With DFT-r2SCAN, we obtain for Pb2CoPaS5 (space group Cmc21) an average QTAIM charge of Pb of 1.11 e, an average QTAIM charge of Co of 0.70 e, an average QTAIM charge of Pa of 2.25 e and an average QTAIM charge of S of -1.03 e.
With DFT-r2SCAN, we obtain for BaNd2Ti3O10 (space group Cmcm) an average QTAIM charge of Ba of 1.63 e, an average QTAIM charge of Nd of 2.24 e, an average QTAIM charge of Ti of 2.32 e and an average QTAIM charge of O of -1.31 e.
Calculations on orthorhombic tungsten(VI) oxide (space group Pnma) with DFT-r2SCAN yield an average QTAIM charge of W of 3.25 e and an average QTAIM charge of O of -1.08 e.
With DFT-r2SCAN, we obtain for rhombohedral AcScGa2O6 (space group R-3) an average QTAIM charge of Sc of 2.11 e, an average QTAIM charge of Ga of 1.94 e, an average QTAIM charge of Ac of 2.37 e and an average QTAIM charge of O of -1.39 e.
Calculations on BaCuMgF7 (space group P21/c) with DFT-r2SCAN yield an average QTAIM charge of Ba of 1.77 e, an average QTAIM charge of Cu of 1.76 e, an average QTAIM charge of Mg of 1.79 e and an average QTAIM charge of F of -0.76 e.
Calculations on Y5Ga6 (space group Cmmm) with DFT-r2SCAN yield an average QTAIM charge of Y of 1.58 e and an average QTAIM charge of Ga of -1.32 e.
With DFT-r2SCAN, we obtain for orthorhombic PdIn3 (space group Pnma) an average QTAIM charge of Pd of -0.84 e and an average QTAIM charge of In of 0.28 e.
With DFT-r2SCAN, we obtain for ScCo12B6 (space group R-3m) an average QTAIM charge of Sc of 1.74 e, an average QTAIM charge of Co of 0.03 e and an average QTAIM charge of B of -0.36 e.
With DFT-r2SCAN, we obtain for rhombohedral CaIr3Si7 (space group R-3c) an average QTAIM charge of Ca of 1.39 e, an average QTAIM charge of Ir of -1.78 e and an average QTAIM charge of Si of 0.57 e.
With r²SCAN+rVV10, we obtain for tetragonal Cd2SnSiAs4 (space group I-4) an average QTAIM charge of Cd of 0.56 e, an average QTAIM charge of Sn of 0.84 e, an average QTAIM charge of Si of 1.39 e and an average QTAIM charge of As of -0.84 e.
Calculations on TlSrTeI (space group R3m) with r²SCAN+rVV10 yield an average QTAIM charge of Tl of 0.48 e, an average QTAIM charge of Sr of 1.49 e, an average QTAIM charge of Te of -1.19 e and an average QTAIM charge of I of -0.78 e.
Calculations on rhombohedral Ti3VSe6 (space group R-3) with DFT-r2SCAN yield an average QTAIM charge of Ti of 1.63 e, an average QTAIM charge of V of 1.25 e and an average QTAIM charge of Se of -1.03 e.